{"formula": "Tb3WO6(BO3)", "sg": "No. 173", "xc": "r2SCAN", "elastic constant C11 [GPa]": 235, "elastic constant C12 [GPa]": 96.2, "elastic constant C13 [GPa]": 90.2, "elastic constant C33 [GPa]": 250, "elastic constant C44 [GPa]": 60.7}
{"formula": "SrLaRhO4", "sg": "No. 107", "xc": "r2SCAN", "elastic constant C11 [GPa]": 327, "elastic constant C12 [GPa]": 45.4, "elastic constant C13 [GPa]": 92.6, "elastic constant C33 [GPa]": 301, "elastic constant C44 [GPa]": 55.8, "elastic constant C66 [GPa]": 32.9}
{"formula": "YPd3O6", "sg": "No. 65", "xc": "r2SCAN", "elastic constant C11 [GPa]": 333, "elastic constant C12 [GPa]": 166, "elastic constant C13 [GPa]": 123, "elastic constant C22 [GPa]": 326, "elastic constant C23 [GPa]": 127, "elastic constant C33 [GPa]": 281}
{"formula": "LaAg2InF8", "sg": "No. 10", "xc": "r2SCAN", "elastic constant C46 [GPa]": -0.6}
{"formula": "SrNi2In", "sg": "No. 194", "xc": "r2SCAN", "elastic constant C11 [GPa]": 139, "elastic constant C12 [GPa]": 85.7, "elastic constant C13 [GPa]": 18.5, "elastic constant C33 [GPa]": 86.7, "elastic constant C44 [GPa]": 13.3}
{"formula": "SrCa4Zn", "sg": "No. 123", "xc": "r2SCAN", "elastic constant C11 [GPa]": 40.2, "elastic constant C12 [GPa]": 4.5, "elastic constant C13 [GPa]": 14.3, "elastic constant C33 [GPa]": 29.9, "elastic constant C44 [GPa]": 12.9, "elastic constant C66 [GPa]": 7.8}
{"formula": "TaH (tantalum monohydride)", "sg": "No. 66", "xc": "r2SCAN", "elastic constant C44 [GPa]": 87.2, "elastic constant C55 [GPa]": 76.1, "elastic constant C66 [GPa]": 85.7}
{"formula": "CsAuSe3", "sg": "C2/c", "xc": "r²SCAN+rVV10", "elastic constant C46 [GPa]": 5.9}
{"formula": "CaBi2O4", "sg": "No. 74", "xc": "r2SCAN", "elastic constant C44 [GPa]": 20.0, "elastic constant C55 [GPa]": 20.2, "elastic constant C66 [GPa]": 28.1}
{"formula": "SrZr(AsO4)2", "sg": "C2/m", "xc": "r2SCAN", "elastic constant C44 [GPa]": 54.4, "elastic constant C55 [GPa]": 37.3, "elastic constant C66 [GPa]": 29.5, "elastic constant C15 [GPa]": -18.9, "elastic constant C25 [GPa]": -19.2, "elastic constant C35 [GPa]": -10.0}
{"formula": "Ti2Ge", "sg": "No. 62", "xc": "r2SCAN", "elastic constant C11 [GPa]": 192, "elastic constant C12 [GPa]": 111, "elastic constant C13 [GPa]": 53.2, "elastic constant C22 [GPa]": 227, "elastic constant C23 [GPa]": 95.1, "elastic constant C33 [GPa]": 245}
{"formula": "zabuyelite (Li2CO3)", "sg": "C2/c", "xc": "r2SCAN", "elastic constant C44 [GPa]": 24.7, "elastic constant C55 [GPa]": 20.2, "elastic constant C66 [GPa]": 54.4, "elastic constant C15 [GPa]": 24.3, "elastic constant C25 [GPa]": 12.5, "elastic constant C35 [GPa]": -3.7}